SrAl2O4 [P21], Cr on Al's site, site 2a at 0.22 0.32 0.71; r2SCAN with HSE06 band edges; E(2+/3+) - E_VBM: 0.17 eV; E_CBM - E(2+/3+): 5.79 eV; E(1+/2+) - E_VBM: 1.33 eV; E_CBM - E(1+/2+): 4.63 eV; E(0/1+) - E_VBM: 3.70 eV; E_CBM - E(0/1+): 2.25 eV